[r2SCAN+rVV10] CdF₂(110) on MoO₃(100): work of separation = 0.373 J/m², shortest distance across = 2.39 Å, interface dipole = 0.587 eV
[r²SCAN] Sc₅Mg₂RhPt₂ (space group P4/mbm, tetragonal): shear modulus = 26.8 GPa, Young's modulus = 73.4 GPa, Poisson ratio = 0.37, density = 6.16 g/cm³, hydrostatic bulk modulus = 92.3 GPa, universal anisotropy index = 0.66
[HSE] TlPb₂AlF₈ (space group P-1, triclinic): calculated band gap = 5.33 eV
[r²SCAN] SrNi2Ga9 (space group P6/mmm): states at the Fermi level per eV per atom of its element (Sr 4d) = 0.27, states at the Fermi level per eV per atom of its element (Ni 3d) = 0.44, states at the Fermi level per eV per atom of its element (Ga 4s) = 0.13, states at the Fermi level per eV per atom of its element (Ga 4p) = 0.18
[r²SCAN] Mg7Al10 (space group R-3m): energy of formation = 0.07 eV per atom
[mBEEF] Mo₄CrW₅Co₂ (space group C2/m, monoclinic) (remark: doubtful: it includes the strain energy of another functional's geometry): energy of formation = 0.33 eV per atom
[r²SCAN] Cd₃PbSe₂Te₂ (space group Fmm2, orthorhombic): calculated smallest direct gap = 1.772 eV
[r2SCAN+rVV10] Rb₂HgCl₂F₂ (space group I4/mmm, tetragonal): hole mass (in the ab plane) = 1.9 m_e
[HSE] Ba3SrCa2 (space group P4/mmm), (110) surface, 13.2 Å film (remark: doubtful: it includes the strain energy of another functional's geometry): surface energy = 0.35 J/m²
[r2SCAN with HSE06 band edges] MgSeO₄ (space group Pnma, orthorhombic), S at the O position (SO), 4c lattice site at (0.12, 0.25, 0.79) in reduced coordinates (remark: further charges may be stable): unpaired electrons (charge +2) = 0.00, unpaired electrons (charge +1) = 1, unpaired electrons (charge 0) = 0.00
[r²SCAN] EuAs₂O₄I (space group P4/mmm, tetragonal): volume = 16.2 Å³ per atom
[vdW-DF-cx] PbCdI₄ (space group C2/m, monoclinic), two-dimensional (2D) nanosheet, 2 monolayers: hole mass (harmonic mean over directions) = 0.792 m_e
[HSE] diamond-cubic Ge (space group Fd-3m), As on Ge's site next to Bi on Ge's site: transition level above valence band (+2/0) = 0.32 eV, transition level below conduction band (+2/0) = 0.43 eV
[r²SCAN] ScZrPdZn (space group P4mm): unscreened plasma energy of free electrons = 3.29 eV, least unscreened plasma energy over polarisations = 2.83 eV, lowest plasmon = 12.98 eV, plasmonic quality −ε1/ε2 at 633 nm = 0.30, sunlight absorbed by an opaque piece = 42 %, daylight through a 10 nm film = 32 %
[r²SCAN] Heusler Ru₂MnSn, (100) slab, outermost layer half a layer of Ru, subsurface MnSn: tensile surface stress averaged over directions = 0.7 N/m
[r²SCAN] SrRh2(P2O7)2 (space group P-1): mean Bader charge (Sr) = 1.72 e, mean Bader charge (Rh) = 1.56 e, mean Bader charge (P) = 3.88 e, mean Bader charge (O) = -1.45 e